marcasite-type ruthenium ditelluride, temperature: 600, bands: hse06, doping: 21; Boltzmann transport at a constant relaxation time (r2SCAN's bands fitted to HSE06's, with spin-orbit coupling); Seebeck coefficient at 600 K and an electron concentration of 10²¹ cm⁻³ in the constant relaxation time approximation -163 μV K⁻¹; conductivity effective mass m*c at 600 K for an electron concentration of 10²¹ cm⁻³ 0.89 m0; Fermi surface complexity factor at an electron concentration of 10²¹ cm⁻³ and 600 K 7.6; doping-optimized n-type power factor at 600 K for a 10 fs scattering time 84.2 μW/(cm K²); peak thermoelectric power factor (PF) for electrons along the most favorable axis at 600 K with a constant relaxation time of 10 fs 99.2 μW/(cm K²); n-type power factor anisotropy at 600 K (best-axis peak over worst-axis value at the same doping) 1.5